DFT results

With DFT (PBE), we obtain for TiCo (P-6m2) a cell volume V (Z = 1) of 27.08 Å³.
Calculations on Mn2MgSe2Te (Imm2, orthorhombic) with DFT (PBEsol) (remark: not the ground state) yield a cell volume V (Z = 2) of 324.5 Å³.
Calculations on OsGa3 (P42/mnm) with r2SCAN meta-GGA yield a cell volume V (Z = 4) of 285.3 Å³ and a volume per atom of 17.83 Å³.
With r2SCAN meta-GGA, we obtain for Zr2MoN (Immm, orthorhombic) a cell volume V of 133.9 Å³, a number of formula units Z of 2 and a volume per atom of 16.74 Å³.